Simulation summary

## GaInLa (space group Imma, #74)
r²SCAN results
field gradient Vzz (La): 3.17 ×10²¹ V/m²
field gradient's asymmetry (La): 0.02
quadrupole coupling size (La): 15.8 MHz
highest NQR line (La): 3.38 MHz
field gradient Vzz (In): 1.11 ×10²¹ V/m²
field gradient's asymmetry (In): 0.61

## Bi₂C₄O₆ (space group C2/m, #12)
r2SCAN+rVV10 results
field gradient Vzz (Bi): -75.2 ×10²¹ V/m²
field gradient's asymmetry (Bi): 0.93
quadrupole coupling size (Bi): 768 MHz
highest NQR line (Bi): 119 MHz
field gradient Vzz (C): 4.11 ×10²¹ V/m²
field gradient's asymmetry (C): 0.23